crystal & symmetry & method & rigidity modulus [GPa] & Young's modulus [GPa] & Poisson ratio & ρ [g cm⁻³] & bulk modulus [GPa] & universal anisotropy factor A$_U$ \\
\hline
NbFeMg$_2$O$_6$ & #146 & r2SCAN+U & 84.0 & 217 & 0.29 & 4.60 & 171 & 0.27 \\
YGeSb & #63 & DFT-r2SCAN & 47.1 & 116 & 0.24 & 6.49 & 72.0 & 0.22 \\